Formula  Symmetry  System  Theory  Remark  Result
Ba4 O10 Sn3  I4/mmm  point defect Oᵢ, growth conditions giving the lowest defect formation energy  r²SCAN with HSE06 band edges  further charges may be stable  formation energy with the Fermi level at midgap 2.03 eV
K3LiRhO4  C2/c  -  r2SCAN  -  maximum sphere-projected spin moment 1.34 μ_B; energy of the lowest competing magnetic order relative to the lowest altermagnetic order -0.8 meV per magnetic atom
Cu2MgGeTe4  I-42m  (102) surface  r2SCAN  on (102), C next to Ge, H to Te  dissociative chemisorption energy of CH₄ with fragments on neighbouring sites at the r²SCAN level 0.29 eV
NaCl-type mercury oxide  -  initially I4/mmm  LDA  -  density of states N(E) averaged over approximately E_F ± 0.2 eV 0.377 states/eV per atom; average band velocity magnitude at E_F 3.302 10⁵ m/s; energy relative to the rock-salt phase 0.00 meV per atom
ordered Sn₀.₅Ge₁.₅O₃  R3  at 0.5 GPa  optB88-vdW  -  theoretical smallest direct gap 3.149 eV
C₁₆H₂₈CuN₄O₁₄  P-1  -  r²SCAN+rVV10  -  N_v at 300 K 4e+20 cm⁻³; valence-band separation E_v1 − E_v2 within the VBM spin channel 0.55 eV; ΔE to VB top of opposite spin 0.22 eV
amorphous ZrO2  -  interstitial Zn, mean over sites  HSE06  this method failed its lab check; a learned potential made the glass  effective correlation energy U_eff at q = +1 -0.65 eV
AlBPN  R3m  -  r²SCAN+rVV10  -  bulk modulus 178 GPa